{"compound": "CsHg2Bi", "space_group": "Pnma", "system": "(011) surface", "method": "r²SCAN", "surface energy per unit area [J/m²]": 0.22}
{"compound": "(11-1)-oriented Al1 As1 O20 Si2 Y8 surface", "space_group": "P1", "method": "r²SCAN", "remark": "may be polar", "surface energy per unit area [J/m²]": 1.28}
{"compound": "(01-1)-oriented Ge1 Mg1 O8 V2 surface", "space_group": "P1", "method": "r²SCAN", "remark": "may be polar", "surface energy per unit area [J/m²]": 0.61}
{"compound": "(100)-oriented Ag3 P1 Te4 surface", "space_group": "Pmn21", "system": "4.3 Å slab", "method": "HSE", "surface energy per unit area [J/m²]": 0.30}
{"compound": "(100)-oriented Nb2 Ta2 Ti1 surface", "space_group": "C2/m", "system": "20.0 Å slab", "method": "r2SCAN+SOC", "surface energy per unit area [J/m²]": 2.87}
{"compound": "(001)-oriented Au1 Ge1 Y2 surface", "space_group": "Amm2", "method": "r²SCAN", "surface energy per unit area [J/m²]": 0.94}
{"compound": "(001)-oriented Au1 Se4 Sn5 surface", "space_group": "I4/mmm", "method": "r2SCAN+rVV10", "surface energy per unit area [J/m²]": 0.33}
{"compound": "Be3V2O8 (beryllium orthovanadate)", "space_group": "R3", "system": "(3-1-21) facet", "method": "r²SCAN", "surface energy per unit area [J/m²]": 0.85}
{"compound": "(11-23)-oriented Co9 Hf1 Zr2 surface", "space_group": "R-3m", "method": "r²SCAN", "surface energy per unit area [J/m²]": 2.38}
{"compound": "(10-10)-oriented C2 Si1 Zr3 surface", "space_group": "P63/mmc", "method": "r²SCAN", "surface energy per unit area [J/m²]": 1.84}
{"compound": "(11-20)-oriented Ag5 Cu2 surface", "space_group": "R-3m", "system": "5.6 Å slab", "method": "r²SCAN", "surface energy per unit area [J/m²]": 1.14}
{"compound": "Li2SnS3", "space_group": "C2/c", "system": "(001) surface, ending in half a plane of Li over 3 S", "method": "r²SCAN", "surface energy per unit area [J/m²]": 0.45}